Simulation summary

Ta₂TiO₆ [P4₂/mnm, No. 136] by DFT (r2SCAN) => density 8.06 g/cm³, cohesive energy 7.23 eV/atom, states at Fermi level 0.069 per eV per atom